First-principles data

[GFN1-xTB (tight binding)] N5 V4 Zr1 [Immm] (remark: doubtful: it relaxed to a cell whose proportions differ from the given one's by over 8%): unit cell volume (Z = 2) = 171.0 Å³, volume per atom = 8.550 Å³
[PET-MAD-S 1.6 (machine-learned potential)] Cu2 In2 Sn1 [C2/c]: volume of the unit cell (Z = 4) = 400.8 Å³
[PBEsol] Ga1 In1 O3 [Cm]: volume of the conventional unit cell = 240.7 Å³, number of atoms in the cell = 20
[r²SCAN] Cu3 O14 P4 Zn1 [P2₁/c]: unit cell volume = 489.3 Å³, number of formula units Z = 2
[r2SCAN+rVV10] Ca1 Cd1 P4 Si2 [C2]: unit cell volume = 339.2 Å³, number of formula units Z = 2
[PET-OMAD-S (machine-learned potential)] Ca2 Ir3 Nb4 Pt1 [Amm2]: unit-cell volume (20 atoms) = 407.4 Å³
[PBEsol] Fe5 Ga4 Si1 [P4/mmm]: cell volume = 113.1 Å³, number of atoms in the cell = 10, volume per atom = 11.31 Å³
[r²SCAN] Ca1 O6 Pb1 Ti2 [P4/mmm]: unit cell volume (10 atoms) = 118.6 Å³, volume per atom = 11.86 Å³